Calculated properties

compound & space group & system & theory & solution energy of Cu [eV] & ΔH$_{sol}$(Cu) at saturation [eV] & volume change per Cu solute atom [Å³] & heat of solution at saturation minus that from the element [eV] \\
\hline
zirconium vanadium carbide (ZrVC$_2$) & R$\bar{3}$m & dilute solid solution of copper & r2SCAN & 1.29 & 1.29 & 10.8 & 0.00 \\